DFT results

Q: What does r2SCAN give for Y<sub>4</sub>SiSe<sub>2</sub>S (P2/m, #10)?
A: The single-crystal elastic constant C11 is 145 GPa, the single-crystal elastic constant C12 is 40.2 GPa, the single-crystal elastic constant C13 is 54.2 GPa, the single-crystal elastic constant C22 is 146 GPa, the single-crystal elastic constant C23 is 55.0 GPa and the single-crystal elastic constant C33 is 130 GPa.

Q: What does r2SCAN give for Sn<sub>2</sub>NiMg<sub>8</sub> (Immm, #71)?
A: The single-crystal elastic constant C44 is 22.6 GPa, the single-crystal elastic constant C55 is 21.3 GPa and the single-crystal elastic constant C66 is 32.5 GPa.

Task: estimate the r2SCAN result for Ga<sub>2</sub>ZnNiLa (Imm2, #44).
Answer: single-crystal elastic constant C44 50.6 GPa, single-crystal elastic constant C55 47.7 GPa and single-crystal elastic constant C66 30.6 GPa

Task: estimate the r2SCAN result for Sc<sub>4</sub>BS<sub>3</sub> (Cmmm, #65).
Answer: single-crystal elastic constant C44 65.3 GPa, single-crystal elastic constant C55 95.6 GPa and single-crystal elastic constant C66 66.8 GPa

Q: What does r²SCAN+U give for Mn<sub>2</sub>O<sub>4</sub>B (P2<sub>1</sub>/c, #14)?
A: The single-crystal elastic constant C46 is -4.4 GPa.

Task: estimate the r²SCAN+rVV10 result for Sr<sub>8</sub>SbP<sub>4</sub> (C2/m, #12).
Answer: single-crystal elastic constant C55 7.0 GPa, single-crystal elastic constant C66 8.7 GPa, single-crystal elastic constant C15 1.7 GPa, single-crystal elastic constant C35 1.9 GPa and single-crystal elastic constant C46 1.7 GPa

Q: What does r2SCAN give for Au<sub>2</sub>V<sub>2</sub>Nb (I4/mmm, #139)?
A: The single-crystal elastic constant C11 is 185 GPa, the single-crystal elastic constant C12 is 124 GPa, the single-crystal elastic constant C13 is 120 GPa, the single-crystal elastic constant C33 is 225 GPa, the single-crystal elastic constant C44 is 74.9 GPa and the single-crystal elastic constant C66 is 89.5 GPa.

Q: What does r²SCAN+rVV10 and r²SCAN give for Zn<sub>2</sub>MgTe<sub>3</sub> (Cc, #9)?
A: The single-crystal elastic constant C46 is -6.9 GPa.

Task: estimate the r²SCAN+U result for Fe<sub>3</sub>Ba<sub>4</sub>O<sub>10</sub> (I4/mmm, #139).
Answer: single-crystal elastic constant C11 207 GPa, single-crystal elastic constant C12 90.4 GPa, single-crystal elastic constant C13 76.9 GPa, single-crystal elastic constant C33 192 GPa, single-crystal elastic constant C44 56.9 GPa and single-crystal elastic constant C66 99.7 GPa

Q: What does r2SCAN give for Ir<sub>2</sub>NiYSi<sub>2</sub> (Imma, #74)?
A: The single-crystal elastic constant C44 is 111 GPa, the single-crystal elastic constant C55 is 91.1 GPa and the single-crystal elastic constant C66 is 78.8 GPa.

Task: estimate the r²SCAN+rVV10 result for BiLa<sub>3</sub>Te<sub>3</sub> (R-3, #148).
Answer: single-crystal elastic constant C11 77.6 GPa, single-crystal elastic constant C12 32.9 GPa, single-crystal elastic constant C13 25.6 GPa, single-crystal elastic constant C33 72.2 GPa, single-crystal elastic constant C44 18.3 GPa and single-crystal elastic constant C14 0.1 GPa

Task: estimate the r2SCAN result for AuPt<sub>2</sub>Sr<sub>8</sub> (C2/m, #12).
Answer: single-crystal elastic constant C46 3.7 GPa

Q: What does r2SCAN give for CuAgOS (P2<sub>1</sub>/m, #11)?
A: The single-crystal elastic constant C44 is 5.7 GPa, the single-crystal elastic constant C55 is 10.4 GPa, the single-crystal elastic constant C66 is 59.8 GPa, the single-crystal elastic constant C15 is -0.1 GPa, the single-crystal elastic constant C25 is 0.2 GPa and the single-crystal elastic constant C35 is -0.1 GPa.

Task: estimate the r2SCAN result for Ti<sub>2</sub>Zn<sub>3</sub>O<sub>7</sub> (Cmc2<sub>1</sub>, #36).
Answer: single-crystal elastic constant C44 61.4 GPa, single-crystal elastic constant C55 72.4 GPa and single-crystal elastic constant C66 87.3 GPa

Q: What does r2SCAN give for NiS<sub>2</sub> (Pnnm, #58)?
A: The single-crystal elastic constant C44 is 55.0 GPa, the single-crystal elastic constant C55 is 52.0 GPa and the single-crystal elastic constant C66 is 82.1 GPa.

Task: estimate the r2SCAN result for V<sub>5</sub>Si (Cmmm, #65).
Answer: single-crystal elastic constant C44 95.0 GPa, single-crystal elastic constant C55 99.0 GPa and single-crystal elastic constant C66 55.4 GPa

Task: estimate the r²SCAN+rVV10 result for BaS<sub>2</sub> (C2/c, #15).
Answer: single-crystal elastic constant C44 23.7 GPa, single-crystal elastic constant C55 8.9 GPa, single-crystal elastic constant C66 11.5 GPa, single-crystal elastic constant C15 -2.0 GPa, single-crystal elastic constant C25 0.5 GPa and single-crystal elastic constant C35 0.4 GPa

Task: estimate the r2SCAN result for In<sub>4</sub>NiYb (Cmcm, #63).
Answer: single-crystal elastic constant C44 32.2 GPa, single-crystal elastic constant C55 47.9 GPa and single-crystal elastic constant C66 31.7 GPa

Q: What does r²SCAN+rVV10 give for HgPb<sub>2</sub>O<sub>2</sub>Cl<sub>2</sub> (C2/m, #12)?
A: The single-crystal elastic constant C46 is -3.2 GPa.

Q: What does r²SCAN+U+rVV10 give for VN<sub>2</sub>F<sub>4</sub> (P2/m, #10)?
A: The single-crystal elastic constant C46 is 2.7 GPa.

Q: What does r2SCAN give for cuspidine-type Ga<sub>2</sub>La<sub>4</sub>O<sub>9</sub>?
A: The single-crystal elastic constant C44 is 51.6 GPa, the single-crystal elastic constant C55 is 46.7 GPa, the single-crystal elastic constant C66 is 51.5 GPa, the single-crystal elastic constant C15 is 4.1 GPa, the single-crystal elastic constant C25 is -1.3 GPa and the single-crystal elastic constant C35 is 2.8 GPa.

Task: estimate the r2SCAN result for In<sub>3</sub>Sc<sub>4</sub> (R-3, #148).
Answer: single-crystal elastic constant C15 17.8 GPa

Q: What does r2SCAN give for Sr3VN3 (Cmcm)?
A: The single-crystal elastic constant C11 is 126 GPa, the single-crystal elastic constant C12 is 49.5 GPa, the single-crystal elastic constant C13 is 46.4 GPa, the single-crystal elastic constant C22 is 137 GPa, the single-crystal elastic constant C23 is 46.0 GPa and the single-crystal elastic constant C33 is 146 GPa.

Task: estimate the r²SCAN+rVV10 result for Al<sub>2</sub>Si<sub>2</sub>O<sub>9</sub>H<sub>4</sub> (P1, #1).
Answer: single-crystal elastic constant C44 8.0 GPa, single-crystal elastic constant C55 7.8 GPa, single-crystal elastic constant C66 66.9 GPa, single-crystal elastic constant C14 4.4 GPa, single-crystal elastic constant C15 -1.6 GPa and single-crystal elastic constant C16 6.8 GPa